DFT results

Compound	Space group	Theory	Result
CaAu$_{5}$In	No. 119	r2SCAN	DOS at the Fermi level (SOC included) 0.31 per eV per atom
Y$_{2}$PdAu$_{3}$Ga$_{4}$	No. 115	r2SCAN	DOS at the Fermi level (SOC included) 0.45 per eV per atom
Hf$_{7}$AuC$_{5}$	No. 63	r2SCAN	DOS at the Fermi level (SOC included) 0.26 per eV per atom
PdCuAu	No. 63	r2SCAN	DOS at the Fermi level (SOC included) 0.30 per eV per atom
H$_{2}$ICl$_{2}$	No. 15	r2SCAN+rVV10	DOS at the Fermi level (SOC included) 0.07 per eV per atom
Co$_{3}$SnTe$_{5}$	No. 10	r2SCAN	DOS at the Fermi level (SOC included) 0.34 per eV per atom
SnNb$_{2}$Te$_{4}$	No. 14	r2SCAN+rVV10	DOS at the Fermi level (SOC included) 0.03 per eV per atom
Ag$_{5}$BiSe$_{6}$	No. 12	r2SCAN	DOS at the Fermi level (SOC included) 0.43 per eV per atom
SrPdAuSi2	I-4m2	r2SCAN	DOS at the Fermi level (SOC included) 0.41 per eV per atom
BaAuIn$_{2}$Si	No. 107	r2SCAN	DOS at the Fermi level (SOC included) 0.31 per eV per atom
Zr$_{2}$PtAl	No. 38	r2SCAN	DOS at the Fermi level (SOC included) 0.90 per eV per atom; cohesive energy including spin-orbit coupling 5.78 eV/atom
Ba3CuOs2O9	C2/m	r2SCAN	DOS at the Fermi level (SOC included) 0.42 per eV per atom
SrMgPt$_{2}$Si$_{2}$	No. 164	r2SCAN	DOS at the Fermi level (SOC included) 0.37 per eV per atom
W2NiB2	P4/mbm	r2SCAN	DOS at the Fermi level (SOC included) 0.35 per eV per atom; cohesive energy including spin-orbit coupling 6.78 eV/atom